First-principles data

- Na2Sr3PbO6 [C2/m]: DFT-r2SCAN electron effective mass at 9° from the c axis 0.41 m_0, electron effective mass at 9° from the normal to the bc plane 0.47 m_0, m<sub>e</sub>* along b 0.52 m_0
- rhombohedral CsIn<sub>2</sub>AcBr<sub>6</sub> [R3]: r²SCAN+rVV10 ab-plane effective electron mass 1.3 m_0, effective electron mass in the c direction 1.2 m_0
- orthorhombic Sr<sub>3</sub>SnH<sub>2</sub> [Cmcm]: r²SCAN+rVV10 effective electron mass in the c direction 0.13 m_0, m<sub>e</sub>* along b 0.53 m_0, m<sub>e</sub>* along a 0.57 m_0
- F6RhY [R-3]: DFT-r2SCAN ab-plane effective electron mass 2.4 m_0, effective electron mass in the c direction 2.1 m_0